First-principles data

## CaRu2GeN(110) in #63
r2SCAN results
work function: 3.02 eV

## Tc2ZnSi3 in #38
r2SCAN results
computed derivative of the energy gap with respect to ln V: 1.90 eV
band gap pressure coefficient: -8.7 meV per GPa
computed dE_g^dir/d ln V: 0.22 eV

## antimony trichloride difluoride in #79
r2SCAN+rVV10 results
computed VBM–CBM gap: 2.29 eV

## NbTeS4 in P-1
r2SCAN+rVV10 results
Vzz at the Nb nucleus: -8.02 ×10²¹ V/m²
ηQ(Nb): 0.05
abs(CQ) for Nb: 62.0 MHz
highest ν_NQR(Nb): 10.3 MHz
Vzz at the Te nucleus: -80.2 ×10²¹ V/m²
ηQ(Te): 0.10

## BaMgIn in #62
r2SCAN results
Im ε_inter at ħω = 0.5 eV: 37
Im ε_inter at ħω = 0.75 eV: 28
Im ε_inter at ħω = 1 eV: 17
Im ε_inter at ħω = 1.25 eV: 22
Im ε_inter at ħω = 1.5 eV: 23
Im ε_inter at ħω = 2 eV: 14

## Gd2OSeF2 in #176
r2SCAN results
average Bader charge of Gd: 2.15 e
average Bader charge of O: -1.36 e
average Bader charge of Se: -1.30 e
average Bader charge of F: -0.81 e

## MnSc2Se4(100) in #227, outermost layer half a plane of Mn, subsurface Sc2Se4, from the bulk band edges
r2SCAN results
surface ionization potential: 5.71 eV

## NbAg4 in #87
MACE-MPA-0 (machine-learned potential) results
lowest ω_opt(Γ) (< 0 if imaginary): 102.8 cm-1